Computed values

formula  symmetry  case  functional  remark  result
Na2LiTlI4  Cmmm  (010) biaxial strain, ε = -1%  RS-DDH  -  computed minimum direct band gap 4.707 eV
Hf3C2S  P63/mmc  -  r²SCAN  -  K0 199 GPa
Li4CuNBr2(100) surface  Immm  film thickness 9.1 Å  WC  doubtful: it includes the strain energy of another functional's geometry  surface energy per unit area 0.90 J/m²
Ag2MgMnO4  P2/m  -  r2SCAN+U  -  VB1–VB2 splitting in the spin channel of the VBM 0.03 eV
Li2Hf2RhPtAlSn  R3m  (0001) surface  r²SCAN  may be polar  surface energy per unit area 1.59 J/m²
lithium niobate-type MgTiO3  -  O(i), in the growth limit that most favours this defect  r2SCAN with HSE06 band edges  further charges may be stable  formation energy (charge +1, Fermi level at VBM) 1.93 eV; formation energy (charge 0, Fermi level at VBM) 3.45 eV; formation energy (charge -1, Fermi level at VBM) 6.63 eV; formation energy (charge -2, Fermi level at VBM) 9.39 eV
Mn(N2H4)(SO4)  Pccn  -  r²SCAN  -  mh* along b 7.4 mₑ; mh* along a 7.9 mₑ; hole mass parallel to the c-axis 17 mₑ
AuSnSb  P3m1  -  r²SCAN  -  E_form -0.05 eV per atom
Ba3Sr5Mg  Imm2  -  MS1  -  average DOS within approximately ±0.2 eV of the Fermi level 1.052 states/eV per atom
ErFe2Co2B  Cmm2  -  r²SCAN  4f moments left out  maximum on-site magnetic moment 2.47 μ_B; magnetic polarization J 0.00 T; Fermi-level spin polarization magnitude 0.00 %; energy of the lowest non-ferromagnetic order relative to the ferromagnetic state -19 meV per magnetic atom
V8C7  P4332  dilute Si impurity  r²SCAN  it replaces V  solution energy E_sol at solute saturation 3.01 eV; relaxation volume ΔV_rel -0.6 Å³ per solute atom
La4N2Se3  C2/c  -  r2SCAN+rVV10  -  √⟨u²⟩ per Cartesian component for La at 0 K 0.035 Å; √⟨u²⟩ per Cartesian component for N at 0 K 0.059 Å; √⟨u²⟩ per Cartesian component for Se at 0 K 0.044 Å
La2B8O15  P2/c  -  HSE06  -  computed minimum direct energy gap 7.12 eV; computed band gap including spin-orbit coupling 7.06 eV
CsCuS4  P212121  -  r2SCAN+rVV10  -  Cs-projected mean phonon frequency 58 cm^-1; Cu-projected mean phonon frequency 131 cm^-1; S-projected mean phonon frequency 241 cm^-1
Ca2Pd3AgAl4  P-4m2  -  r²SCAN  -  K0 89 GPa
α-quartz SiO2  P3221  Al(Si)-Na(i) complex  HSE06  -  μ_spin(q = +1) 1 μ_B; μ_spin(q = 0) 0 μ_B
Ba4YSbO8  Cmmm  electrons  r2SCAN + spin-orbit coupling  -  Seebeck coefficient at 900 K and a carrier concentration of 1e+18 cm⁻³ -567 μV/K; Seebeck coefficient at 900 K and a carrier concentration of 1e+19 cm⁻³ -370 μV/K; Seebeck coefficient at 900 K and a carrier concentration of 1e+20 cm⁻³ -184 μV/K; Seebeck coefficient at 900 K and a carrier concentration of 1e+21 cm⁻³ -69 μV/K
MoS2 monolayer contacted by NbSe2  -  -  r2SCAN+rVV10  -  unrelaxed work of separation W_sep 0.306 J/m²; interlayer distance 3.35 Å; WF of the contact 5.79 eV; change in vacuum level upon adsorption of the 2D material -0.157 eV
VNb2CN2  Amm2  -  PET-OMat-S (machine-learned potential)  -  E_form -0.84 eV per atom
CrGeWO6  P42nm  -  r2SCAN+U  -  TN 85 K; magnetic ordering temperature in the mean-field approximation 151 K; paramagnetic Curie–Weiss temperature -22 K; spin-wave bandwidth 89 meV; maximum spin-wave velocity 10 km/s; min. magnon speed 5.1 km/s
Ba2AuBi  Fm-3m  -  SCAN  -  V/N 35.7 A^3/atom
non-crystalline Co0.66Hf0.16Nb0.11Ta0.07  -  -  r²SCAN  a learned potential made the glass; some cells are partly ordered; this method failed its lab check  vibrational thermal conductivity κ_vib (300 K) 0.58 W/(m·K)
YPdIn(10-11) surface  P-62m  -  r²SCAN  -  surface energy per unit area 1.26 J/m²
CdInPS  R3m  -  Boltzmann equation in r2SCAN  -  wave-like tunneling fraction of the lattice thermal conductivity at 300 K from the Boltzmann transport equation with r2SCAN 0.34 %; lattice thermal conductivity anisotropy ratio κ_max/κ_min at 300 K (BTE, r2SCAN) 1.07; smallest principal value of the lattice thermal conductivity tensor at 300 K from the Boltzmann transport equation with r²SCAN 17.74 W/(m·K); r2SCAN BTE mode-averaged phonon linewidth normalized by frequency at 300 K 0.63 %; average κL (r2SCAN, 300 K) 18.52 W/(m·K)